Simulation summary

Cu5AgAl9 (space group C2)
functional: PBEsol
unit cell volume: 427.1 Å³
number of formula units Z: 2
volume per atom: 14.24 Å³

BaPtO3 (space group P63/mmc)
functional: HSE06
unit cell volume: 152.8 Å³
number of formula units Z: 2

CoFe3N4 (space group Pmm2)
functional: PBEsol
unit cell volume: 73.33 Å³
number of formula units Z: 1
volume per atom: 9.167 Å³

SrAgAuSnSe4 (space group C2)
functional: HSE06
unit cell volume (Z = 2): 459.0 Å³
volume per atom: 28.69 Å³